DFT results

compound & space group & method & remark & result \\
\hline
XeCl2 & Ibam & r²SCAN+D3 & - & unit-cell volume 477.7 Å³; number of formula units Z 4 \\
Sn3Si4C3 & Cm & MACE-MPA-0 (machine-learned potential) & - & volume of the conventional unit cell 336.0 Å³; number of formula units Z 2 \\
cubic MoIrCu$_4$ & #216 & mBEEF & - & unit-cell volume (24 atoms) 289.3 Å³ \\
SrMgNI & P-3m1 & r2SCAN & - & volume of the conventional unit cell 175.9 Å³; number of atoms in the cell 8 \\
tetragonal CaRhSn$_5$ & #123 & HSE06 & - & conventional cell volume (7 atoms) 169.2 Å³; volume per atom 24.17 Å³ \\
tetragonal ZrPd$_6$Au & #123 & r2SCAN & - & cell volume V 126.3 Å³; number of formula units Z 1 \\
rhombohedral ordered Cd$_{0.5}$Zn$_{0.5}$Se$_{0.5}$Te$_{0.5}$ & #160 & MACE-MPA-0 (machine-learned potential) & - & volume of the conventional unit cell (hexagonal axes, 12 atoms) 286.1 Å³ \\
tetragonal ordered Mg$_{0.5}$Cd$_{0.5}$Se & #115 & r²SCAN+D3(BJ)-ATM & - & cell volume 108.7 Å³; number of atoms in the cell 4 \\
In3AlAs3P & R3m & GFN1-xTB (tight binding) & - & cell volume V (hexagonal axes) 610.3 Å³; number of formula units Z 3 \\
orthorhombic TiV$_3$ & #63 & PBEsol & - & cell volume 221.2 Å³; number of atoms in the cell 16 \\
C5H12N2S & P21/c & rVV10 & doubtful: two programs disagree under rVV10 & conventional cell volume (Z = 4) 698.4 Å³; volume per atom 8.730 Å³ \\
rhombohedral La$_2$MgNi$_{16}$ & #160 & r2SCAN & - & volume of the unit cell (hexagonal axes) 739.9 Å³; number of formula units Z 3; volume per atom 12.98 Å³ \\